First-principles data

- ordered Ba0.8Ca0.2Te (#166): r2SCAN and r2SCAN+rVV10 static dielectric constant ε_0 11.3
- TaC (Cmcm), on the lattice of TaB: PET-OMAD-S (machine-learned potential) lowest zone-centre optic mode frequency (negative when imaginary) 57.91 cm⁻¹
- Ti3CuNa3S8 (#166): r²SCAN worst-axis resistivity scaling figure of merit ρ_0 × λ 387 ×10⁻¹⁶ Ω m², spin polarization of the current 98 %
- C12H17AlK4O18 (P-1): r2SCAN + spin-orbit coupling valence-band spin splitting Δ_v 0.00 meV, linear spin-splitting coefficient for holes 0.00 eV Å, conduction-electron spin splitting 0.00 meV, spin-splitting strength α in the conduction band 0.00 eV Å
- RhZnCa2O6 (#14): r²SCAN ΔE to next VB (same spin) 0.05 eV
- ilmenite-type ZnSiO3 (R-3), at 10 GPa: r2SCAN+D3(BJ) static dielectric constant ε_0 10.7
- NiPt2Mg (#123), spins ferromagnetic: r²SCAN density of states within about 0.4 eV of the Fermi energy 0.637 states/eV per atom, spin polarization near the Fermi level -41.22 %, Hill shear modulus 80.90 GPa, polycrystalline Young's modulus (Hill) 211.4 GPa, elastic modulus C11 262.9 GPa, elastic modulus C12 143.6 GPa
- Al2BiP (I-42d), interstitial O: r2SCAN+rVV10, against HSE06's band edges acceptor ionization energy ΔE_A from the valence band edge 0.70 eV, ionization energy of the deepest defect level, measured from the nearer band edge 0.71 eV